Simulation summary

compound & space group & functional & result \\
\hline
Nb2WVC4 & Cm & r²SCAN+SOC & volume of the conventional unit cell 171.7 Å³; number of atoms in the cell 16 \\
UHfTe4 & P2/m & r²SCAN+rVV10 & volume of the conventional unit cell (6 atoms) 203.3 Å³; volume per atom 33.89 Å³ \\
stannite-type Cu$_{2}$ZnSiTe$_{4}$ & - & SOGGA & volume of the conventional unit cell (Z = 2) 411.0 Å³ \\
tetragonal ordered Ge$_{2.5}$Si$_{0.5}$N$_{4}$ & I$\bar{4}$, No. 82 & r2SCAN & volume of the conventional unit cell 307.0 Å³; number of atoms in the cell 28 \\
rhombohedral Sc$_{2}$Rh$_{4}$ZnAl & R$\bar{3}$m, No. 166 & r2SCAN & volume of the conventional unit cell (hexagonal axes) 354.7 Å³; number of atoms in the cell 24; volume per atom 14.78 Å³ \\
tetragonal Hf$_{4}$Al & I4/m, No. 87 & r²SCAN+D3(BJ) & volume of the conventional unit cell 205.8 Å³; number of formula units Z 2; volume per atom 20.58 Å³ \\
Ti2V4Pd3 & Fmm2 & PBEsol & volume of the conventional unit cell (Z = 4) 513.8 Å³ \\
cubic Rh$_{3}$O$_{4}$ & Fd$\bar{3}$m, No. 227 & PET-OMat-S (machine-learned potential) & volume of the conventional unit cell (Z = 8) 669.3 Å³ \\
tetragonal Mn$_{2}$NiIr & P4/mmm, No. 123 & r2SCAN & volume of the conventional unit cell 51.32 Å³; number of formula units Z 1; volume per atom 12.83 Å³ \\
tetragonal Rb$_{3}$AuPb$_{4}$ & P$\bar{4}$m2, No. 115 & r²SCAN+rVV10 & volume of the conventional unit cell (Z = 1) 329.8 Å³; volume per atom 41.23 Å³ \\
NiTe2O5 & Pnma & r²SCAN+U & volume of the conventional unit cell 921.0 Å³; number of atoms in the cell 64 \\
KAgF2 & P63/mmc & r2SCAN & volume of the conventional unit cell 131.2 Å³; number of formula units Z 2 \\